Formula, Symmetry, Functional, Remark, Result
BiGa₃SeTe₅, "Cm, No. 8", DFT-LDA, -, unit cell volume (Z = 2) 582.0 Å³; volume per atom 29.10 Å³
LiRhTl₂, "P4/mmm, No. 123", r2SCAN meta-GGA, -, unit cell volume 74.92 Å³; number of atoms in the cell 4
ordered IrBiTe₀.₂₅S₀.₇₅, "R3, No. 146", DFT (PBEsol), -, unit cell volume (hexagonal axes) 730.7 Å³; number of atoms in the cell 36; volume per atom 20.30 Å³
IK₂O₆Y, "Fm3̄m, No. 225", DFT (PBEsol), -, unit cell volume (Z = 4) 553.8 Å³; volume per atom 13.85 Å³
Br₂Cl₂Fr₂Pd, "Pmm2, No. 25", r2SCAN+rVV10, -, unit cell volume (Z = 1) 282.2 Å³
GeH₆K₂, "Fm3̄m, No. 225", MACE-MPA-0 (machine-learned potential), -, unit cell volume (Z = 4) 521.9 Å³
sodium hexatitanate (Na₂Ti₆O₁₃), "C2/m, No. 12", BEEF-vdW, -, unit cell volume 527.9 Å³; number of formula units Z 2
RaTe, Fm-3m, HSE06 hybrid DFT, -, unit cell volume (8 atoms) 379.5 Å³
Cu₂Li, "P3̄m1, No. 164", PET-OMAD-S (machine-learned potential), -, unit cell volume 35.46 Å³; number of atoms in the cell 3; volume per atom 11.82 Å³
AuSb₂Tl₅, "R3̄m, No. 166", r2SCAN+rVV10, -, "unit cell volume (hexagonal axes, 24 atoms) 686.4 Å³"
face-centered cubic rhodium metal, -, DFT (PBE), -, unit cell volume 56.63 Å³; number of atoms in the cell 4
rock-salt potassium chloride, "Fm3̄m, No. 225", DFT (PBE), -, unit cell volume (8 atoms) 257.1 Å³
Ta₃WZr₂, "R3̄m, No. 166", EAM (force field), doubtful: it relaxed to a cell whose proportions differ from the given one's by over 8%, "unit cell volume (hexagonal axes, Z = 3) 357.0 Å³"
S₂TaTl, "P6̄m2, No. 187", vdW-DF-cx, -, unit cell volume (4 atoms) 86.28 Å³
ordered ReSTe₀.₂₅Se₀.₇₅, "R3m, No. 160", r2SCAN meta-GGA, -, "unit cell volume (hexagonal axes, 36 atoms) 707.8 Å³"
Fe7PtN, I-4m2, r2SCAN meta-GGA, -, unit cell volume 214.2 Å³; number of formula units Z 2
Al₂NiRu, "Fm3̄m, No. 225", WC, -, unit cell volume 201.6 Å³; number of atoms in the cell 16; volume per atom 12.60 Å³
CuSbSiTe₄, "I4̄, No. 82", DFT-LDA, -, unit cell volume (14 atoms) 437.0 Å³; volume per atom 31.21 Å³
Co₂Ir₂Ni, "Cm, No. 8", PET-OMat-S (machine-learned potential), -, unit cell volume (10 atoms) 123.3 Å³
NbO₅Sc₂, "P1̄, No. 2", r2SCAN meta-GGA, -, unit cell volume 547.2 Å³; number of formula units Z 6
GeIrTi, "F4̄3m, No. 216", DFT-LDA, -, unit cell volume 201.9 Å³; number of atoms in the cell 12; volume per atom 16.82 Å³
Cr₃Rh₇, "C2/m, No. 12", DFT (PBEsol), not the ground state, unit cell volume (20 atoms) 260.1 Å³
CuIn₂LiSe₄, "I4̄, No. 82", MACE-MPA-0+D3(BJ) (machine-learned potential), -, unit cell volume (16 atoms) 396.3 Å³
Ag₄RuSc₅, "P4/mmm, No. 123", r2SCAN meta-GGA, -, unit cell volume 191.1 Å³; number of formula units Z 1